DFT results

The P_In–P_In complex in InP was studied in HSE (remark: at or just beyond a band edge in HSE06), where its (+3/+2) charge transition level above the VBM equals -0.04 eV and its (+3/+2) charge transition level below the CBM equals 1.40 eV.

The C_Al–Si_Al complex in alpha-Al₂O₃ was studied in PBE0 (remark: C_Al–Si_Al(-3) has rearranged away from the named sites; the host may rearrange around C_Al–Si_Al(-3); C_Al–Si_Al(-4) can rearrange into a lower defect; C_Al–Si_Al(-4) has rearranged away from the named sites; the host may rearrange around C_Al–Si_Al(-4); C_Al–Si_Al(-4) may not be converged), where its (-3/-4) charge transition level above the VBM equals 7.44 eV.

Within HSE, the B_Si defect in SiP₂O₇ (#176) is found to have a (0/-1) charge transition level above the VBM of 1.98 eV and a (0/-1) charge transition level below the CBM of 6.20 eV.

Within HSE, the V_Si defect in β-Si₃N₄ (remark: v_Si can rearrange into a lower defect) is found to have a (0/-1) charge transition level above the VBM of 1.21 eV, a (0/-1) charge transition level below the CBM of 4.56 eV, a (-1/-2) charge transition level above the VBM of 1.69 eV, a (-1/-2) charge transition level below the CBM of 4.08 eV, a (-2/-3) charge transition level above the VBM of 3.06 eV and a (-2/-3) charge transition level below the CBM of 2.72 eV.

Within r²SCAN, the B_Mg–Na_Mg complex in MgO is found to have a (0/-1) charge transition level above the VBM of 5.40 eV and a (-1/-2) charge transition level above the VBM of 5.66 eV.

The V_Si defect in Y₂SrSi₃O₁₀ (#2) (atomic position 2i: 0.17, 0.23, 0.04) was studied in r2SCAN with HSE06 band edges (remark: further charges may be stable), where its (0/-2) charge transition level above the VBM equals 2.63 eV, its (0/-2) charge transition level below the CBM equals 4.18 eV, its (-2/-4) charge transition level above the VBM equals 3.64 eV and its (-2/-4) charge transition level below the CBM equals 3.17 eV.

Ag on Cd's site in Li2CdSiS4 (Pmn21) was studied in HSE (remark: further charges may be stable), where its (+1/0) charge transition level above the VBM equals 0.40 eV, its (+1/0) charge transition level below the CBM equals 3.47 eV, its (0/-1) charge transition level above the VBM equals 0.87 eV and its (0/-1) charge transition level below the CBM equals 3.00 eV.

Within r2SCAN+rVV10 with HSE06 band edges, the Si_Al defect in AlCuBr₄ (#112) is found to have a (+1/0) charge transition level above the VBM of 2.13 eV, a (+1/0) charge transition level below the CBM of 1.86 eV, a (0/-1) charge transition level above the VBM of 2.32 eV and a (0/-1) charge transition level below the CBM of 1.66 eV.

Within r2SCAN with HSE06 band edges, the Al_Sn defect in dolomite-type MgSnB₂O₆ (remark: further charges may be stable) is found to have a (0/-1) charge transition level above the VBM of 1.78 eV and a (0/-1) charge transition level below the CBM of 4.06 eV.

Within r2SCAN with HSE06 band edges, the Ta_Mo defect in RbMoO₆I (#33) is found to have a (0/-1) charge transition level above the VBM of 1.48 eV and a (0/-1) charge transition level below the CBM of 2.28 eV.

Within r2SCAN with HSE06 band edges, the N_O defect in ZnSeO₃ (#62) (8d site (0.19, 0.08, 0.37)) is found to have a (0/-1) charge transition level above the VBM of 1.72 eV and a (0/-1) charge transition level below the CBM of 3.46 eV.

The Sr_Hf–Ti_Hf complex in monoclinic HfO₂ (#14) was studied in r²SCAN (remark: the host may rearrange around Sr_Hf–Ti_Hf(+1); a lower state of Sr_Hf–Ti_Hf(+1) may be missing; the host may rearrange around Sr_Hf–Ti_Hf(0)), where its (+1/0) charge transition level above the VBM equals -0.08 eV.

Within HSE, the Cl_O defect in Ti₄Lu₂O₁₁ (#15) (Wyckoff position 8f (0.22, 0.15, 0.79)) (remark: further charges may be stable) is found to have a (+1/0) charge transition level above the VBM of 3.94 eV and a (+1/0) charge transition level below the CBM of 0.87 eV.

Within r2SCAN with HSE06 band edges, the Cl_O defect in MgBi₂O₄ (#12) (atomic position 4i: 0.38, 0, 0.55) is found to have a (+1/0) charge transition level above the VBM of 2.90 eV, a (+1/0) charge transition level below the CBM of 0.33 eV, a (0/-1) charge transition level above the VBM of 3.00 eV and a (0/-1) charge transition level below the CBM of 0.23 eV.

The S_Si defect in olivine-type Ca₂SiS₄ was studied in HSE, where its (+2/+1) charge transition level above the VBM equals 1.00 eV, its (+2/+1) charge transition level below the CBM equals 3.25 eV, its (+1/0) charge transition level above the VBM equals 1.28 eV, its (+1/0) charge transition level below the CBM equals 2.98 eV, its (0/-1) charge transition level above the VBM equals 2.30 eV and its (0/-1) charge transition level below the CBM equals 1.95 eV.

Within r2SCAN with HSE06 band edges, the Co_Mg defect in ZnMg₃O₄ (#215) (remark: further charges may be stable) is found to have a (+2/+1) charge transition level above the VBM of 0.57 eV, a (+2/+1) charge transition level below the CBM of 3.89 eV, a (+1/0) charge transition level above the VBM of 2.17 eV and a (+1/0) charge transition level below the CBM of 2.29 eV.

Within r2SCAN with HSE06 band edges, the Se_As defect in CuMgAs (#129) (remark: further charges may be stable) is found to have a (+1/0) charge transition level above the VBM of 0.22 eV and a (+1/0) charge transition level below the CBM of 0.01 eV.

The Ga_Ta defect in amorphous Ta₂O₅ (⟨…⟩ over sites) was studied in HSE (remark: this method failed its lab check; a learned potential made the glass; the carrier often lies away from the defect), where its (-2/-3) charge transition level above the VBM equals 4.72 eV, its (-2/-3) charge transition level below the CBM equals 0.17 eV, its (-2/-4) charge transition level above the VBM equals 4.70 eV and its (-2/-4) charge transition level below the CBM equals 0.18 eV.

The Mg_Li defect in CuLi₂NaBr₄ (#121) was studied in HSE (remark: further charges may be stable), where its (+1/-1) charge transition level above the VBM equals 3.25 eV and its (+1/-1) charge transition level below the CBM equals 0.78 eV.

Within r2SCAN with HSE06 band edges, the V_O defect in Nb₂Li₈O₉ (#2) (atomic position 2i: 0.42, 0.36, 0.06) (remark: further charges may be stable) is found to have a (+2/+1) charge transition level above the VBM of 3.73 eV and a (+1/0) charge transition level above the VBM of 4.29 eV.

Within HSE, C on O's site in Ag5(PO4)Se (P4/nmm) is found to have a (+1/0) charge transition level above the VBM of 0.01 eV, a (+1/0) charge transition level below the CBM of 1.34 eV, a (0/-1) charge transition level above the VBM of 1.25 eV and a (0/-1) charge transition level below the CBM of 0.10 eV.

The S_P defect in β-ZnP₂ (#14) (crystallographic site 4e, x/a = 0.38, y/b = 0.57, z/c = 0.72) was studied in r2SCAN with HSE06 band edges, where its (+1/0) charge transition level above the VBM equals 0.57 eV, its (+1/0) charge transition level below the CBM equals 0.88 eV, its (0/-1) charge transition level above the VBM equals 1.07 eV and its (0/-1) charge transition level below the CBM equals 0.38 eV.

Li on Mg's site in Mg3P2 (Ia-3) was studied in r2SCAN with HSE06 band edges (remark: further charges may be stable), where its (+3/0) charge transition level above the VBM equals 0.06 eV, its (+3/0) charge transition level below the CBM equals 2.19 eV, its (0/-1) charge transition level above the VBM equals 0.33 eV and its (0/-1) charge transition level below the CBM equals 1.92 eV.

The V_S defect in InAg₂BS₄ (#82) was studied in DD-RSH-CAM, where its (+2/0) charge transition level above the VBM equals 0.80 eV and its (+2/0) charge transition level below the CBM equals 1.72 eV.